Computed values

Within HSE06+D3, Sn2TeBr2 (R-3m) is found to have an E_form of -0.56 eV per atom. IrO2F2 (P2_1/c) was studied in r2SCAN, where its E_form equals -1.07 eV per atom. Within PBE, Sc2ZnSi2 (P4/mbm) is found to have an E_form of -0.68 eV per atom. Mg2PdCd (Fm-3m) was studied in r2SCAN, where its E_form equals -0.41 eV per atom. Zr2ReCo3 (P63/mmc) was studied in r2SCAN, where its E_form equals -0.24 eV per atom. Within PET-OMat-S (machine-learned potential), Co3NiAl4 (Im-3m) is found to have an E_form of -0.61 eV per atom. MnNiGeSb (P3m1) was studied in r2SCAN+rVV10, where its E_form equals -0.21 eV per atom. Y3AsTe2Cl2 (Immm) was studied in r2SCAN+rVV10, where its E_form equals -2.01 eV per atom. Within r2SCAN+rVV10, Cu3In3SiSe8 (P-4) is found to have an E_form of -0.53 eV per atom. LiBeSb (P6_3mc) was studied in r2SCAN, where its E_form equals -0.33 eV per atom. Within r2SCAN+rVV10, PbGe2Se3 (Cmc2_1) is found to have an E_form of -0.34 eV per atom. LiBaYSe3 (P2_1/m) was studied in r2SCAN+rVV10, where its E_form equals -2.10 eV per atom. Within r2SCAN, Zr4RhCu (P4/mmm) is found to have an E_form of -0.35 eV per atom. Within r2SCAN, strontium metaniobate (Pbcn) is found to have an E_form of -3.12 eV per atom. CsLi2BAs2 (I4/mmm) was studied in r2SCAN+rVV10, where its E_form equals -0.52 eV per atom. Y2NPo (R-3m) was studied in r2SCAN+rVV10, where its E_form equals -1.43 eV per atom. Zn(OH)F (R3m) was studied in r2SCAN+rVV10, where its E_form equals -1.82 eV per atom. CsBa4Au3Sb2 (R3m) was studied in r2SCAN+rVV10, where its E_form equals -0.89 eV per atom. PdRh3 (Pm-3m) was studied in MACE-MPA-0 (machine-learned potential), where its E_form equals 0.09 eV per atom. Within r2SCAN, CeB2 (P6/mmm) is found to have an E_form of -0.53 eV per atom. SnSi2O6 (C2) was studied in PBEsol (remark: doubtful: it includes the strain energy of another functional's geometry), where its E_form equals -2.33 eV per atom. CsFeF4 (P4/mmm) was studied in r2SCANh, where its E_form equals -2.94 eV per atom. Within PBE, YbAg3 (Pmmn) is found to have an E_form of -0.22 eV per atom. ScInN2 (P-4m2) was studied in PBE, where its E_form equals -0.75 eV per atom. Within r2SCAN, Cs2SnBr5Cl (I4mm) is found to have an E_form of -1.61 eV per atom. Li2SiCl6 (P-31m) was studied in r2SCAN+rVV10, where its E_form equals -1.56 eV per atom. Within PBE, Sc2TiSb3 (R-3m) is found to have an E_form of -0.77 eV per atom. Within r2SCAN+rVV10, lanthanum oxyselenide (P-3m1) is found to have an E_form of -3.43 eV per atom. Within r2SCAN, Sr6ThO8 (Cmmm) is found to have an E_form of -3.14 eV per atom. Within r2SCANh, In3AsSe3 (Pmm2) is found to have an E_form of -0.63 eV per atom. PtCuAl4 (I422) was studied in r2SCAN, where its E_form equals -0.46 eV per atom. LuMnO3 (Pnma) was studied in PBE, where its E_form equals -2.58 eV per atom.